Calculated properties

Task: estimate the MACE-MPA-0 (machine-learned potential) result for a neutral tin-on-copper antisite defect (next to 2 Cu, 6 Pd and 4 Sn) in Pd2CuSn (Pmmm) (32-site supercell, all Δμ = 0 relative to the elemental phases).
Answer: formation energy E_f 0.33 eV

Q: What does r2SCAN with HSE06 band edges give for a nitrogen-on-oxygen substitution in Bi2S6O21 (P-1) (Wyckoff position 2i (0.26, 0.72, 0.44))?
A: The zero-phonon line for electron capture in charge state 0 is 3.88 eV, the Franck-Condon shift d_FC for capture of an electron by a center of charge 0 is 1.54 eV, the ⟨ħω⟩ (e⁻ capture, initial q = 0) is 89 meV, the configuration-coordinate crossing-point barrier for electron capture by the 0 charge state is 0.89 eV, the luminescence band maximum for radiative capture of an electron by the defect with charge 0 is 2.34 eV and the PL band width W(300 K) for electron capture by the 0 state is 0.90 eV.

Q: What does DFT (r2SCAN) give for Sc3RuSi3 (C2/m)?
A: The C44 is 86.2 GPa, the C55 is 67.4 GPa, the C66 is 86.1 GPa, the C15 is -4.3 GPa, the C25 is 1.9 GPa and the C35 is 11.3 GPa.

Task: estimate the rVV10 result for a 2D sheet of HfTiSnS6 (R3) (2 ML).
Answer: cleavage energy 0.38 J m-2